{"compound": "Al5Se8", "space_group": "F-43m", "system": "gap: HSE06, wavelength: 193, period: 100, width: 30, height: 150", "method": "Meep, on PBEsol", "WGP extinction ratio at 193 nm [dB]": 27.1, "wire-grid transmission for the passed polarisation at 193 nm [%]": 31}
{"compound": "Sm4N2S3", "space_group": "C2/m", "method": "Meep, on r²SCAN with the gap of HSE06", "WGP extinction ratio at 193 nm [dB]": 34.3, "wire-grid transmission for the passed polarisation at 193 nm [%]": 25}
{"compound": "Si7Se12S2", "space_group": "C2", "method": "Meep, on r²SCAN with the gap of HSE06", "WGP extinction ratio at 193 nm [dB]": 53.9, "wire-grid transmission for the passed polarisation at 193 nm [%]": 28}
{"compound": "Ga4Se", "space_group": "I4/m", "method": "Meep, on r²SCAN+rVV10", "WGP extinction ratio at 193 nm [dB]": 6.7, "wire-grid transmission for the passed polarisation at 193 nm [%]": 27}